Calculated properties

We ran HSE06 with spin–orbit coupling on the junction between Hg$_{0.5}$Zn$_{0.5}$S and germanium, pseudomorphic on GaAs(110) and found that its hole barrier from the first layer into the second is -1.490 eV, its calculated first layer's gap is 1.574 eV and its calculated second layer's gap is 0.711 eV. When K0.5Ag0.5Ta0.25Nb0.75O3/KTa0.75Nb0.25O3 on NaTaO3(001) is calculated with a dielectric-dependent hybrid with spin–orbit coupling, the hole barrier from the first layer into the second is 0.711 eV, the calculated first layer's gap is 2.638 eV and the calculated second layer's gap is 3.581 eV. When the junction between gallium arsenide and GaP$_{0.5625}$Sb$_{0.4375}$, pseudomorphic on GaAs(110) is calculated with HSE06 with spin–orbit coupling, the hole barrier from the first layer into the second is -0.317 eV, the calculated first layer's gap is 1.304 eV and the calculated second layer's gap is 1.209 eV. We ran a dielectric-dependent hybrid with spin–orbit coupling on BaTiO3/KTaO3 on KTaO3(001) and found that its hole barrier from the first layer into the second is 0.364 eV, its calculated first layer's gap is 3.197 eV and its calculated second layer's gap is 3.775 eV. When AlN/GaN on Al0.5Ga0.5N(10−10) is calculated with HSE06 with spin–orbit coupling (remark: this method failed a lab check: barrier for holes), the hole barrier from the first layer into the second is -0.911 eV. Measurements on the interface of AlN with GaN find a valence band offset of 0.6 eV (GaN's edge is the higher, film, GaN grown on AlN, approximate, XPS). When the junction between KTa$_{0.75}$Nb$_{0.25}$O$_3$ and Ba$_{0.5}$Pb$_{0.5}$TiO$_3$, pseudomorphic on SrTiO$_3$(001) is calculated with a dielectric-dependent hybrid with spin–orbit coupling, the hole barrier from the first layer into the second is -1.205 eV, the calculated first layer's gap is 3.551 eV and the calculated second layer's gap is 2.465 eV. We ran a dielectric-dependent hybrid with spin–orbit coupling on PbGeO3/CaSn0.5Ti0.5O3 on NaSbO3(001) and found that its hole barrier from the first layer into the second is 1.219 eV, its calculated first layer's gap is 0.827 eV and its calculated second layer's gap is 5.443 eV. When the junction between lead hafnate and Ca$_{0.5}$Pb$_{0.5}$Zr$_{0.75}$Hf$_{0.25}$O$_3$, pseudomorphic on PrScO$_3$(001) is calculated with a dielectric-dependent hybrid with spin–orbit coupling, the hole barrier from the first layer into the second is -0.224 eV, the calculated first layer's gap is 3.424 eV and the calculated second layer's gap is 4.422 eV.